Simulation summary

At the r²SCAN+rVV10 level, Pu2ThCs3Se6 (C2/m, #12) shows a n(Pu 5f) per atom summed over filled states of 5.6, a Pu 5f-band center vs. E_F (occupied states) of -0.92 eV, a n(Se 4p) per atom summed over filled states of 4.7 and a Se 4p-band center vs. E_F (occupied states) of -3.59 eV.

At the r²SCAN level, La3FeGa5 (P-62m) shows a n(Ga 4s) per atom summed over filled states of 1.1, a Ga 4s-band center vs. E_F (occupied states) of -6.06 eV, a n(Ga 4p) per atom summed over filled states of 2.1 and a Ga 4p-band center vs. E_F (occupied states) of -2.23 eV.

According to r²SCAN, Sn2Pd3P (Cmc21, #36) has a n(Pd 4d) per atom summed over filled states of 9.2, a Pd 4d-band center vs. E_F (occupied states) of -3.81 eV, a n(Sn 5s) per atom summed over filled states of 1.5, a Sn 5s-band center vs. E_F (occupied states) of -7.35 eV, a n(Sn 5p) per atom summed over filled states of 2.4 and a Sn 5p-band center vs. E_F (occupied states) of -3.53 eV.

According to r²SCAN, Li3Na5Br8 (R-3m, #166) has a n(Br 4p) per atom summed over filled states of 5.7 and a centre of gravity of the occupied Br 4p states with respect to the top of the valence band of -0.99 eV.

According to r²SCAN, Al2IrTa3C (Fd-3m, #227) has a n(Ta 5d) per atom summed over filled states of 3.9, a Ta 5d-band center vs. E_F (occupied states) of -3.21 eV, a n(Ir 5d) per atom summed over filled states of 8.1, an Ir 5d-band center vs. E_F (occupied states) of -3.68 eV, a n(Al 3p) per atom summed over filled states of 2.4 and an Al 3p-band center vs. E_F (occupied states) of -3.95 eV.

According to r²SCAN+rVV10, AcKSiS4 (P21/m, #11) has a n(S 3p) per atom summed over filled states of 4.7 and a centre of gravity of the occupied S 3p states with respect to the top of the valence band of -1.80 eV.

According to r²SCAN, Sc2NiAu (Fm-3m) has a n(Sc 3d) per atom summed over filled states of 1.9, a Sc 3d-band center vs. E_F (occupied states) of -2.30 eV, a n(Ni 3d) per atom summed over filled states of 8.9, a Ni 3d-band center vs. E_F (occupied states) of -1.80 eV, a n(Au 5d) per atom summed over filled states of 9.5 and an Au 5d-band center vs. E_F (occupied states) of -5.55 eV.

According to r²SCAN, Ba3PtAl10O20 (C2/m) has a n(O 2p) per atom summed over filled states of 5.2 and a centre of gravity of the occupied O 2p states with respect to the top of the valence band of -3.32 eV.

At the r²SCAN+rVV10 level, Au2La2Sb (P4/mbm, #127) shows a n(Sb 5s) per atom summed over filled states of 1.7, a Sb 5s-band center vs. E_F (occupied states) of -9.40 eV, a n(Sb 5p) per atom summed over filled states of 3.7 and a Sb 5p-band center vs. E_F (occupied states) of -2.65 eV.

At the r²SCAN level, K3AlP2O8 (C2/m, #12) shows a n(O 2p) per atom summed over filled states of 5.1 and a centre of gravity of the occupied O 2p states with respect to the top of the valence band of -2.70 eV.

According to r²SCAN+rVV10, SnCaS2F (P4/nmm, #129) has a n(F 2p) per atom summed over filled states of 5.8 and a F 2p-band center vs. E_F (occupied states) of -5.31 eV.

At the r²SCAN level, Zn2Ni7La3 (R-3m, #166) shows a n(Zn 3d) per atom summed over filled states of 9.9 and a Zn 3d-band center vs. E_F (occupied states) of -7.51 eV.

According to r²SCAN, Sn5La8Sb (I-4, #82) has a n(La 5d) per atom summed over filled states of 2.0, a La 5d-band center vs. E_F (occupied states) of -1.93 eV, a n(La 4f) per atom summed over filled states of 0.1, a La 4f-band center vs. E_F (occupied states) of -1.34 eV, a n(Sn 5s) per atom summed over filled states of 1.4 and a Sn 5s-band center vs. E_F (occupied states) of -6.98 eV.

According to r²SCAN, Sc3Ir (Cmcm) has a n(Sc 3d) per atom summed over filled states of 1.8, a Sc 3d-band center vs. E_F (occupied states) of -1.77 eV, a n(Ir 5d) per atom summed over filled states of 8.1 and an Ir 5d-band center vs. E_F (occupied states) of -3.19 eV.

According to r²SCAN+rVV10, C15H12F2O2 (P-1, #2) has a n(F 2p) per atom summed over filled states of 5.3 and a centre of gravity of the occupied F 2p states with respect to the top of the valence band of -5.80 eV.

According to r²SCAN, TiCoIrGa (F-43m) has a n(Ti 3d) per atom summed over filled states of 2.9, a Ti 3d-band center vs. E_F (occupied states) of -2.77 eV, a n(Co 3d) per atom summed over filled states of 7.8, a Co 3d-band center vs. E_F (occupied states) of -2.30 eV, a n(Ir 5d) per atom summed over filled states of 8.0 and an Ir 5d-band center vs. E_F (occupied states) of -3.53 eV.

At the r²SCAN level, PtRh2Fe3 (P4/mmm, #123) shows a n(Fe 3d) per atom summed over filled states of 6.4, a Fe 3d-band center vs. E_F (occupied states) of -3.81 eV, a n(Rh 4d) per atom summed over filled states of 8.4, a Rh 4d-band center vs. E_F (occupied states) of -3.02 eV, a n(Pt 5d) per atom summed over filled states of 9.1 and a Pt 5d-band center vs. E_F (occupied states) of -4.01 eV.

According to r²SCAN, NiRhAl2 (Pmma) has a n(Ni 3d) per atom summed over filled states of 9.0, a Ni 3d-band center vs. E_F (occupied states) of -2.29 eV, a n(Rh 4d) per atom summed over filled states of 8.5, a Rh 4d-band center vs. E_F (occupied states) of -3.44 eV, a n(Al 3p) per atom summed over filled states of 2.2 and an Al 3p-band center vs. E_F (occupied states) of -4.57 eV.

At the r²SCAN+rVV10 level, AlTl3Br6 (Cmc21, #36) shows a n(Tl 6s) per atom summed over filled states of 1.9, a centre of gravity of the occupied Tl 6s states with respect to the top of the valence band of -3.29 eV, a n(Tl 6p) per atom summed over filled states of 0.8, a n(Al 3p) per atom summed over filled states of 1.5, a n(Br 4p) per atom summed over filled states of 5.4 and a centre of gravity of the occupied Br 4p states with respect to the top of the valence band of -1.89 eV.

At the r²SCAN level, Ag2ZrSn (P4/mmm) shows a n(Sn 5p) per atom summed over filled states of 3.0 and a Sn 5p-band center vs. E_F (occupied states) of -2.88 eV.

At the r²SCAN level, V3Ca5O12Cl apatite shows a n(V 3d) per atom summed over filled states of 3.0, a centre of gravity of the occupied V 3d states with respect to the top of the valence band of -2.76 eV, a n(O 2p) per atom summed over filled states of 5.0, a centre of gravity of the occupied O 2p states with respect to the top of the valence band of -1.65 eV, a n(Cl 3p) per atom summed over filled states of 5.8 and a centre of gravity of the occupied Cl 3p states with respect to the top of the valence band of -1.45 eV.

According to r²SCAN, Ga5CuMo2 (P-4m2, #115) has a n(Ga 4p) per atom summed over filled states of 2.1 and a Ga 4p-band center vs. E_F (occupied states) of -4.10 eV.

According to r²SCAN+U, CuTlAsO4 (C2/c, #15) has a n(As 4s) per atom summed over filled states of 0.5, a centre of gravity of the occupied As 4s states with respect to the top of the valence band of -8.91 eV, a n(As 4p) per atom summed over filled states of 1.2, a centre of gravity of the occupied As 4p states with respect to the top of the valence band of -5.10 eV, a n(O 2p) per atom summed over filled states of 5.0 and a centre of gravity of the occupied O 2p states with respect to the top of the valence band of -3.01 eV.

According to r²SCAN, Na2Ba2B10O19H2 (C2, #5) has a n(Ba 5p) per atom summed over filled states of 5.9, a centre of gravity of the occupied Ba 5p states with respect to the top of the valence band of -10.30 eV, a n(H 1s) per atom summed over filled states of 0.4, a centre of gravity of the occupied H 1s states with respect to the top of the valence band of -7.40 eV, a n(B 2p) per atom summed over filled states of 1.1 and a centre of gravity of the occupied B 2p states with respect to the top of the valence band of -5.51 eV.

At the r²SCAN level, OsBaRb2O4 (I-4, #82) shows a n(O 2p) per atom summed over filled states of 5.1 and a centre of gravity of the occupied O 2p states with respect to the top of the valence band of -3.55 eV.

According to r²SCAN, VCrAlC (P-6m2) has a n(V 3d) per atom summed over filled states of 3.9, a V 3d-band center vs. E_F (occupied states) of -2.63 eV, a n(Cr 3d) per atom summed over filled states of 5.1, a Cr 3d-band center vs. E_F (occupied states) of -2.68 eV, a n(Al 3p) per atom summed over filled states of 2.3 and an Al 3p-band center vs. E_F (occupied states) of -3.62 eV.

According to r²SCAN, Al3Hf5C (P63/mcm, #193) has a n(Hf 5d) per atom summed over filled states of 3.0, a Hf 5d-band center vs. E_F (occupied states) of -2.01 eV, a n(Al 3p) per atom summed over filled states of 2.4, an Al 3p-band center vs. E_F (occupied states) of -2.13 eV, a n(C 2p) per atom summed over filled states of 3.3 and a C 2p-band center vs. E_F (occupied states) of -3.24 eV.

At the r²SCAN level, Zn5Pd2Ir (I4/mmm, #139) shows a n(Ir 5d) per atom summed over filled states of 8.6, an Ir 5d-band center vs. E_F (occupied states) of -2.56 eV, a n(Pd 4d) per atom summed over filled states of 9.5, a Pd 4d-band center vs. E_F (occupied states) of -3.21 eV, a n(Zn 3d) per atom summed over filled states of 10 and a Zn 3d-band center vs. E_F (occupied states) of -7.54 eV.

At the r²SCAN level, GaPt2Ba (P63/mmc, #194) shows a n(Ba 5p) per atom summed over filled states of 6.0, a Ba 5p-band center vs. E_F (occupied states) of -13.58 eV, a n(Pt 5d) per atom summed over filled states of 9.2, a Pt 5d-band center vs. E_F (occupied states) of -3.07 eV, a n(Ga 4s) per atom summed over filled states of 1.3 and a Ga 4s-band center vs. E_F (occupied states) of -6.94 eV.

At the r²SCAN level, InNbTa (I4mm, #107) shows a n(In 5p) per atom summed over filled states of 2.3 and an In 5p-band center vs. E_F (occupied states) of -2.68 eV.

At the r²SCAN+rVV10 level, CrCoTe4 (P2/m, #10) shows a n(Co 3d) per atom summed over filled states of 8.0, a Co 3d-band center vs. E_F (occupied states) of -1.60 eV, a n(Cr 3d) per atom summed over filled states of 5.0, a Cr 3d-band center vs. E_F (occupied states) of -1.94 eV, a n(Te 5s) per atom summed over filled states of 1.9 and a Te 5s-band center vs. E_F (occupied states) of -11.24 eV.

According to r²SCAN, Al7Cu5La (Imm2, #44) has a n(Al 3p) per atom summed over filled states of 2.4 and an Al 3p-band center vs. E_F (occupied states) of -4.02 eV.